Compound & Symmetry & Functional & Result \\
\hline
ScTaNb2C4 & P2/m & DFT-r2SCAN & resistivity–mean free path product along the worst axis 13.4 ×10⁻¹⁶ Ω m² \\
tetragonal MgPt$_{12}$In$_3$ & No. 123 & DFT-r2SCAN & resistivity–mean free path product along the worst axis 14.6 ×10⁻¹⁶ Ω m² \\
hexagonal NdAuPb & No. 194 & DFT-r2SCAN & resistivity–mean free path product along the worst axis 56.6 ×10⁻¹⁶ Ω m² \\
orthorhombic BiIn$_2$S$_4$ & No. 74 & r2SCAN+rVV10 & resistivity–mean free path product along the worst axis 40.4 ×10⁻¹⁶ Ω m² \\
tetragonal Eu$_5$Ge$_3$ & No. 140 & DFT-r2SCAN & resistivity–mean free path product along the worst axis 113 ×10⁻¹⁶ Ω m²; spin polarization P of the electric current 7 % \\
Mg5Ga4 & C2/m & DFT-r2SCAN & resistivity–mean free path product along the worst axis 19.7 ×10⁻¹⁶ Ω m² \\
monoclinic Ir$_2$B$_3$ & No. 12 & DFT-r2SCAN & resistivity–mean free path product along the worst axis 21.7 ×10⁻¹⁶ Ω m² \\
tetragonal Ba$_2$Pd$_4$Zn$_3$In & No. 115 & DFT-r2SCAN & resistivity–mean free path product along the worst axis 32.5 ×10⁻¹⁶ Ω m² \\